HSE06 run on Al2O3, Ca migration by the interstitial mechanism, corundum, charge +2 (remark: r2SCAN's value in the smaller cell, where this and the later corrections are taken, differs from the larger cell's by 0.29 eV; this method missed its lab check) finished: migration energy for three-dimensional diffusion = 3.10 eV
r2SCAN run on CsClI6 (R-3m, #166) finished: incompressibility = 9 GPa
r2SCAN run on Sr3MnN4 (P1, #1) finished: theoretical VBM-to-CBM gap of the insulating spin channel = 1.81 eV
r2SCAN run on Co3Al4 (R-3m, #166) finished: ρλ product along the least favorable axis = 19.7 ×10⁻¹⁶ Ω m², transport spin polarization = 81 %